{"formula": "InGaSe2", "sg": "I4/mcm, #140", "xc": "PET-OMAD-S (machine-learned potential)", "cell volume V [Å³]": 393.7, "number of formula units Z": 4}
{"formula": "Zr3VC2N2", "sg": "R-3m, #166", "xc": "PET-OMat-S (machine-learned potential)", "remark": "not the ground state", "cell volume V (hexagonal axes) [Å³]": 283.4, "number of atoms in the cell": 24, "volume per atom [Å³]": 11.81}
{"formula": "AuHg2InS4", "sg": "Cm", "xc": "PET-MAD-S 1.6 (machine-learned potential)", "cell volume V (16 atoms) [Å³]": 402.2}
{"formula": "TaCu", "sg": "P4/nmm", "xc": "PET-OMat-S (machine-learned potential)", "cell volume V (Z = 2) [Å³]": 61.38}